r2SCAN+rVV10 predicts that LiCdBSe3 (Cc, no. 9) has a volume of the conventional unit cell (Z = 4) of 519.8 Å³. vdW-DF2 predicts that pyrochlore-type lanthanum zirconate has a conventional cell volume of 1345 Å³ and a number of atoms in the cell of 88.